DFT results

ZrCu in Pm-3m, no. 221 / DFT-r2SCAN / elastic constant C11 168 GPa / elastic constant C12 105 GPa / elastic constant C44 47.2 GPa
Mn3Ru in Immm, no. 71 / DFT-r2SCAN / elastic constant C44 53.2 GPa / elastic constant C55 123 GPa / elastic constant C66 127 GPa
CsBaNbS4 in P21/m / r2SCAN+rVV10 / elastic constant C44 7.4 GPa / elastic constant C55 9.6 GPa / elastic constant C66 4.1 GPa / elastic constant C15 -11.2 GPa / elastic constant C25 -1.2 GPa / elastic constant C35 0.2 GPa
Co2Pd2Pt3 in C2/m, no. 12 / DFT-r2SCAN / elastic constant C46 -9.3 GPa
CrTiVS4 in Cm, no. 8 / DFT-r2SCAN / elastic constant C44 65.5 GPa / elastic constant C55 55.9 GPa / elastic constant C66 57.2 GPa / elastic constant C15 -11.2 GPa / elastic constant C25 11.5 GPa / elastic constant C35 13.5 GPa
Sn2Nb2O7 pyrochlore / DFT-r2SCAN / elastic constant C11 250 GPa / elastic constant C12 104 GPa / elastic constant C44 95.5 GPa
iridium(IV) fluoride in P212121, no. 19 / DFT-r2SCAN / elastic constant C44 43.3 GPa / elastic constant C55 32.2 GPa / elastic constant C66 22.0 GPa
SrSn3 in R-3m / DFT-r2SCAN / elastic constant C11 62.4 GPa / elastic constant C12 18.6 GPa / elastic constant C13 23.9 GPa / elastic constant C33 25.7 GPa / elastic constant C44 14.3 GPa / elastic constant C14 2.3 GPa
Sc2HfAl9 in P4/mmm / DFT-r2SCAN / elastic constant C11 202 GPa / elastic constant C12 48.1 GPa / elastic constant C13 49.9 GPa / elastic constant C33 202 GPa / elastic constant C44 77.5 GPa / elastic constant C66 76.3 GPa
CaAu2In2 in P21/m, no. 11 / DFT-r2SCAN / elastic constant C11 145 GPa / elastic constant C12 51.0 GPa / elastic constant C13 48.4 GPa / elastic constant C22 112 GPa / elastic constant C23 45.7 GPa / elastic constant C33 62.9 GPa
Zr2CrSi2 in C2/m, no. 12 / DFT-r2SCAN / elastic constant C46 -1.0 GPa
Y2Si in Cmcm / DFT-r2SCAN / elastic constant C44 19.1 GPa / elastic constant C55 60.5 GPa / elastic constant C66 71.6 GPa